chalcopyrite copper indium telluride by r2SCAN meta-GGA => cell volume (Z = 4) 485.1 Å³
ThGeO (space group P4/nmm, #129) by r2SCAN meta-GGA => cell volume 122.2 Å³, number of atoms in the cell 6
Fe2Li3O5 (space group Cc, #9) by r2SCAN+U => unit cell volume (Z = 4) 404.4 Å³
GaSrSi (space group P-6m2, #187) by r2SCAN+rVV10 => volume of the unit cell (Z = 1) 70.82 Å³
Al2TeSe (space group R3m) by PET-OMAD-S+D3(BJ) (machine-learned potential) => cell volume (hexagonal axes) 311.1 Å³, number of formula units Z 3
NiFeAs (space group P-62m, #189) by SevenNet-0 (machine-learned potential) (remark: not the ground state) => volume of the conventional unit cell 112.3 Å³, number of atoms in the cell 9
NaTi5O4 (space group R-3m) by r2SCAN+rVV10 => cell volume (hexagonal axes) 344.1 Å³, number of atoms in the cell 30, volume per atom 11.47 Å³
Cu2MgSnS4 (space group I-4) by DFT (PBE) => unit-cell volume 339.0 Å³, number of atoms in the cell 16
Sc5Co4Ni (space group P4/mmm) by HISS => unit cell volume 168.4 Å³, number of formula units Z 1
Pt2Ir2Ni3 (space group C2/m, #12) by r2SCAN meta-GGA => unit-cell volume 184.8 Å³, number of formula units Z 2
AuHf4AsO2 (space group P-6m2, #187) by MACE-MPA-0 (machine-learned potential) => conventional cell volume (8 atoms) 126.8 Å³
wurtzite GaAs (space group P63mc) by GFN1-xTB (tight binding) => volume of the conventional unit cell 96.31 Å³, number of formula units Z 2
ScB3O6 (space group P63/m, #176) by r2SCAN meta-GGA => unit cell volume (20 atoms) 258.2 Å³, volume per atom 12.91 Å³
PdPt5Ta4 (space group P4/mmm, #123) by r2SCAN meta-GGA => cell volume V (10 atoms) 159.7 Å³
Cu3TeF8 (space group C222, #21) by SevenNet-0 (machine-learned potential) (remark: doubtful: it relaxed to a cell whose proportions differ from the given one's by over 8%) => unit cell volume (Z = 2) 383.3 Å³
ordered Al0.5Ga0.5F3 (space group R-3, #148) by PBE+D3 => volume of the unit cell (hexagonal axes, 24 atoms) 266.7 Å³, volume per atom 11.11 Å³
SnGeSe2 (space group R3m, #160) by DFT (PBE) => unit cell volume (hexagonal axes) 309.3 Å³, number of formula units Z 3
LiBaSb (space group P63/mmc) by r2SCAN+rVV10 => cell volume V (Z = 2) 189.8 Å³
Zn2PtSc (space group Fm-3m, #225) by PET-OMAD-S (machine-learned potential) => volume of the unit cell (Z = 4) 240.3 Å³
Hg4SSeTe2 (space group C2) by Stillinger-Weber (force field) => volume of the unit cell 478.9 Å³, number of formula units Z 2
cubic sodium tungstate by vdW-DF-cx => volume of the unit cell (56 atoms) 770.0 Å³
Ni3CoFe2 (space group P2/m, #10) by PET-OMat-S (machine-learned potential) => unit cell volume 66.53 Å³, number of atoms in the cell 6, volume per atom 11.09 Å³
GaAlAsSb (space group P3m1) by AM05 => unit cell volume 104.3 Å³, number of formula units Z 1
BaPdSnSi2 (space group I4mm) by SevenNet-l3i5 (machine-learned potential) => volume of the unit cell 228.6 Å³, number of atoms in the cell 10